1. CeLa$_{2}$Rb$_{2}$S$_{6}$ (C2/m, No. 12): r2SCAN+rVV10 mean Bader charge (Rb) 0.82 e, mean Bader charge (La) 1.92 e, mean Bader charge (Ce) 1.98 e, mean Bader charge (S) -1.24 e
2. Al$_{3}$Sc$_{5}$ (I4/mmm, No. 139): DFT-r2SCAN mean Bader charge (Sc) 1.07 e, mean Bader charge (Al) -1.79 e
3. Mg7Zr2 (P-31m): DFT-r2SCAN mean Bader charge (Mg) 0.65 e, mean Bader charge (Zr) -2.27 e
4. Cu$_{2}$EuSi$_{2}$ (I4/mmm, No. 139): DFT-r2SCAN mean Bader charge (Eu) 1.36 e, mean Bader charge (Cu) -0.27 e, mean Bader charge (Si) -0.41 e
5. Na$_{2}$P$_{2}$Se$_{6}$Tl$_{2}$ (C2/m, No. 12): r2SCAN+rVV10 mean Bader charge (Na) 0.84 e, mean Bader charge (Tl) 0.55 e, mean Bader charge (P) 0.41 e, mean Bader charge (Se) -0.60 e
6. Ag4CuF5 (I4/m): DFT-r2SCAN mean Bader charge (Ag) 0.55 e, mean Bader charge (Cu) 1.47 e, mean Bader charge (F) -0.74 e
7. Cs2CaTe2 (Ibam): r2SCAN+rVV10 mean Bader charge (Cs) 0.77 e, mean Bader charge (Ca) 1.42 e, mean Bader charge (Te) -1.48 e
8. O$_{12}$Te$_{3}$W (P2, No. 3): DFT-r2SCAN mean Bader charge (W) 3.15 e, mean Bader charge (Te) 3.45 e, mean Bader charge (O) -1.13 e
9. Cu$_{5}$Pd$_{6}$Pt (Cmmm, No. 65): DFT-r2SCAN mean Bader charge (Pd) -0.17 e, mean Bader charge (Pt) -0.33 e, mean Bader charge (Cu) 0.28 e
10. N$_{2}$S$_{3}$Y$_{4}$ (Pnnm, No. 58): DFT-r2SCAN mean Bader charge (Y) 2.01 e, mean Bader charge (N) -1.84 e, mean Bader charge (S) -1.45 e
11. Be$_{2}$Cl$_{6}$CsGa (C2/c, No. 15): r2SCAN+rVV10 mean Bader charge (Cs) 0.89 e, mean Bader charge (Be) 1.72 e, mean Bader charge (Ga) 0.79 e, mean Bader charge (Cl) -0.85 e
12. LiPdIO6 (P-31c): DFT-r2SCAN mean Bader charge (Li) 0.93 e, mean Bader charge (Pd) 1.53 e, mean Bader charge (I) 3.54 e, mean Bader charge (O) -1.00 e
13. Cr$_{2}$Ge$_{2}$Np (Immm, No. 71): DFT-r2SCAN mean Bader charge (Np) 1.40 e, mean Bader charge (Cr) 0.48 e, mean Bader charge (Ge) -1.18 e
14. AlMgNi$_{2}$ (Fm-3m, No. 225): DFT-r2SCAN mean Bader charge (Mg) 1.59 e, mean Bader charge (Ni) -1.53 e, mean Bader charge (Al) 1.46 e
15. FFeMoO$_{4}$ (C2/c, No. 15): r2SCAN+U mean Bader charge (Fe) 2.09 e, mean Bader charge (Mo) 2.80 e, mean Bader charge (O) -1.04 e, mean Bader charge (F) -0.74 e
16. C16H16Np (P21/c): r2SCAN+rVV10 mean Bader charge (Np) 1.93 e, mean Bader charge (C) -0.17 e, mean Bader charge (H) 0.05 e
17. AgCu$_{3}$Ti$_{8}$ (P4/mmm, No. 123): DFT-r2SCAN mean Bader charge (Cu) -1.20 e, mean Bader charge (Ag) -1.00 e
18. Cl$_{6}$SnZn$_{2}$ (C2/c, No. 15): r2SCAN+rVV10 mean Bader charge (Zn) 1.18 e, mean Bader charge (Sn) 1.35 e, mean Bader charge (Cl) -0.62 e
19. Ge$_{2}$Ni$_{4}$Sc$_{3}$Si$_{2}$ (Immm, No. 71): DFT-r2SCAN mean Bader charge (Sc) 1.58 e, mean Bader charge (Ni) -0.49 e, mean Bader charge (Ge) -0.46 e, mean Bader charge (Si) -0.93 e
20. Br$_{6}$NpRb$_{2}$ (P4/mnc, No. 128): r2SCAN+U mean Bader charge (Rb) 0.88 e, mean Bader charge (Np) 2.16 e, mean Bader charge (Br) -0.65 e
21. CaAuZn2Si (I4mm): DFT-r2SCAN mean Bader charge (Ca) 1.44 e, mean Bader charge (Au) -1.28 e, mean Bader charge (Zn) 0.18 e, mean Bader charge (Si) -0.53 e
22. O$_{6}$SnSrTe (P-31c, No. 163): DFT-r2SCAN mean Bader charge (Sr) 1.72 e, mean Bader charge (Sn) 2.57 e, mean Bader charge (Te) 3.41 e, mean Bader charge (O) -1.28 e
23. ThSb2 (P4/nmm): r2SCAN+rVV10 mean Bader charge (Th) 1.75 e, mean Bader charge (Sb) -0.88 e
24. Tl2BaSnSe4 (I-42m): r2SCAN+rVV10 mean Bader charge (Tl) 0.52 e, mean Bader charge (Ba) 1.46 e, mean Bader charge (Sn) 1.22 e, mean Bader charge (Se) -0.93 e
25. O$_{4}$PuRb$_{2}$Sr (P2/m, No. 10): r2SCAN+U mean Bader charge (Rb) 0.81 e, mean Bader charge (Sr) 1.56 e, mean Bader charge (Pu) 2.33 e, mean Bader charge (O) -1.38 e
26. In$_{3}$MgPd$_{2}$ (Cmcm, No. 63): DFT-r2SCAN mean Bader charge (Mg) 1.57 e, mean Bader charge (Pd) -1.12 e, mean Bader charge (In) 0.22 e
27. F$_{8}$IRb$_{3}$ (P6$_{3}$mc, No. 186): DFT-r2SCAN mean Bader charge (Rb) 0.91 e, mean Bader charge (I) 3.09 e, mean Bader charge (F) -0.73 e
28. In$_{3}$PdSn (C2/m, No. 12): DFT-r2SCAN mean Bader charge (Pd) -0.89 e, mean Bader charge (In) 0.26 e, mean Bader charge (Sn) 0.12 e
29. CaMg2Al9 (R-3m): DFT-r2SCAN mean Bader charge (Ca) 1.32 e, mean Bader charge (Mg) 1.53 e, mean Bader charge (Al) -0.49 e
30. Au$_{4}$CaZn$_{6}$ (P-6m2, No. 187): DFT-r2SCAN mean Bader charge (Ca) 1.48 e, mean Bader charge (Au) -0.99 e, mean Bader charge (Zn) 0.41 e
31. BaF$_{8}$Mn$_{2}$Zn (P2/m, No. 10): r2SCAN+U mean Bader charge (Ba) 1.72 e, mean Bader charge (Zn) 1.53 e, mean Bader charge (Mn) 1.65 e, mean Bader charge (F) -0.82 e
32. Cu$_{2}$NiTe$_{4}$ (Imma, No. 74): DFT-r2SCAN mean Bader charge (Cu) 0.20 e, mean Bader charge (Ni) 0.16 e, mean Bader charge (Te) -0.14 e